Simulation summary

According to DFT (PBEsol), the (001) face of rock-salt tin monotelluride (Fm-3m) (d_slab = 12.6 Å) (remark: doubtful: the k-points may have missed a band edge, or a crossing of bands) has a calculated electronic band gap of 0.6 eV. Measurements on bulk SnTe (NaCl type, Fm-3m) find a band gap of 0.18 eV (at L).
According to DFT (r2SCAN), NpF4 (neptunium tetrafluoride) (C2/m) has a calculated electronic band gap of 1.5 eV.
According to DFT (PBEsol), Sr3Ga3Si2GeH3 (R3) has a calculated electronic band gap of 0.3 eV.
According to hybrid DFT (HSE06), Li2MnSnSe4 (I-4) has a calculated electronic band gap of 2.5 eV. When Li2MnSnSe4 (orthorhombic) is measured, the band gap is 2.03 eV.
According to HSE06@PBE, AlInGa4N6 (Cm) (+2.25% shear deformation between [100] and [010]) has a calculated electronic band gap of 2.6 eV.
According to hybrid DFT (HSE06), ThSe2Cl2 (C2/m) has a calculated electronic band gap of 1.9 eV.
According to HSE06@PBE, BAlP2 (P-4m2) has a calculated electronic band gap of 1.4 eV.
At the hybrid DFT (HSE06) level, PbHfF6 (Fm-3m) shows a calculated electronic band gap of 7.1 eV.